Computed values

| Formula | Space group | Case | Functional | Compression modulus [GPa] |
|---|---|---|---|---|
| Pt5HgP | P4/mmm, No. 123 | - | r²SCAN | 218 |
| Ca4Ag3Al | Pmm2, No. 25 | - | r²SCAN | 36 |
| Zn2B2O5 | P-1, No. 2 | - | r²SCAN | 136 |
| Sr3PdAs4 | Immm, No. 71 | - | HSE | 53 |
| SrFe(PO4)2 | P-1, No. 2 | - | r2SCAN+U | 50 |
| TiSi5C6 | R3 | - | GFN1-xTB (tight binding) | 186 |
| C32H30Si2 | P-1, No. 2 | - | r2SCAN+rVV10 | 9 |
| LiGaTi2O6 | R3, No. 146 | - | r²SCAN | 164 |
| Ti3TaAl2C2 | P3m1, No. 156 | - | r²SCAN | 162 |
| BiAlSbO6 | P-31c, No. 163 | - | r²SCAN | 163 |
| SmMnB4 | Pbam, No. 55 | - | r²SCAN | 179 |
| NbSi | Pnma | - | r²SCAN | 198 |
| BaPtTe | P63/mmc, No. 194 | - | PET-OMAD-S (machine-learned potential) | 63 |
| double perovskite Sr2InTaO6 | - | - | r²SCAN | 161 |
| CsPt2Ge | P63/mmc | - | r²SCAN | 48 |
| Sc3PtGa5 | P-62m, No. 189 | - | GGA-PBEsol | 111 |
| AuTl2Bi | Cmcm, No. 63 | - | r2SCAN+rVV10 | 28 |
| ordered Ba0.5Sr0.5CoRh2In4 | P2/m, No. 10 | - | GGA-PBEsol | 74 |
| ordered LaZn2In0.5Al1.5 | P-4m2, No. 115 | - | r²SCAN | 75 |
| TiSeHBr | R3m, No. 160 | on the lattice of HfSeHBr | rev-vdW-DF2 | 23 |
| Hf2ZrMoSi2 | Fmm2, No. 42 | - | PET-OMAD-S (machine-learned potential) | 145 |
| PtTi3N2 | P63/mmc, No. 194 | - | r²SCAN | 246 |
| K4Ru2OCl10 | I4/mmm | - | r2SCAN+rVV10 | 21 |
| NbFe4Zn | F-43m, No. 216 | - | r²SCAN | 161 |
| Ta3W3Mo2 | Cmm2, No. 35 | - | EAM (force field) | 251 |
| Ga2InAs2Sb | P3m1, No. 156 | - | PET-OMAD-S (machine-learned potential) | 53 |
| LaMg5Ge2 | Immm, No. 71 | - | r²SCAN | 54 |
| Ca2PdSn6 | Amm2, No. 38 | - | r²SCAN | 48 |
| Pt2InGe2 | C2/m, No. 12 | - | r²SCAN | 122 |
| Sr2CaAs2 | P-3m1, No. 164 | - | r2SCAN+rVV10 | 41 |
| BaGa2Te2Se2 | Cccm, No. 66 | - | r2SCAN+rVV10 | 29 |
| C10H7NS | P-1, No. 2 | - | r2SCAN+rVV10 | 11 |